First-principles data

delta′-Ti2N was studied in GFN1-xTB (tight binding), where its unit-cell volume equals 147.0 Å³ and its number of formula units Z equals 4. Within PBE, monoclinic Ni2GeSi (P2_1/m) is found to have a volume of the conventional unit cell of 103.9 Å³, a number of formula units Z of 2 and a volume per atom of 12.98 Å³. Within MS0, monoclinic VMo2 (P2_1/m) is found to have a unit cell volume of 88.60 Å³ and a number of formula units Z of 2. Within PET-OMat-S (machine-learned potential), rhombohedral CaGa2As2 (R-3m) is found to have a unit-cell volume (hexagonal axes) of 355.8 Å³, a number of atoms in the cell of 15 and a volume per atom of 23.72 Å³. antiperovskite Ca3SnO (Pm-3m) was studied in HSE06, where its unit cell volume equals 112.5 Å³ and its number of formula units Z equals 1. Within r²SCAN+rVV10, tetragonal RaAgAs (P4/nmm) is found to have a cell volume V of 171.5 Å³ and a number of formula units Z of 2. Within r2SCAN, rhombohedral Hf2VNi3 (R-3m) is found to have a conventional cell volume (hexagonal axes) of 254.9 Å³, a number of formula units Z of 3 and a volume per atom of 14.16 Å³. Within MACE-MPA-0 (machine-learned potential), hexagonal Mo2Co3Cu (P-6m2) is found to have a cell volume (6 atoms) of 76.38 Å³. monoclinic CsO3 (P2_1) was studied in HSE06, where its cell volume (Z = 2) equals 166.9 Å³. rhombohedral ordered MgIn0.5Ga1.5O4 (R-3m) was studied in PBE+D3, where its volume of the conventional unit cell (hexagonal axes, 42 atoms) equals 475.5 Å³. L12 TiPd3 (Pm-3m) was studied in optB88-vdW, where its unit cell volume (Z = 1) equals 60.31 Å³ and its volume per atom equals 15.08 Å³. Within r2SCAN, tetragonal HfTa2C3 (I4/mmm) is found to have a unit cell volume of 138.2 Å³ and a number of formula units Z of 2. trigonal ScInAlN3 (P3m1) was studied in PBEsol, where its unit-cell volume (Z = 1) equals 64.25 Å³. monoclinic Ti2P2As3Cl3 (Cm) was studied in PBE+D3(BJ), where its unit-cell volume (20 atoms) equals 410.6 Å³. orthorhombic NdNiAg4In (Pnma) was studied in PBE, where its unit cell volume equals 559.7 Å³, its number of atoms in the cell equals 28 and its volume per atom equals 19.99 Å³. MgPb3Sn2Te6 (P3m1) was studied in r2SCAN, where its unit cell volume (Z = 1) equals 391.3 Å³.